* Ga₅As₄Sb in Imm2: PET-OMAD-S (machine-learned potential) volume of the conventional unit cell 475.6 Å³, number of formula units Z 2, volume per atom 23.78 Å³
* ScCuGa₂ in Cmcm: PET-MAD-S 1.6 (machine-learned potential) cell volume (16 atoms) 254.2 Å³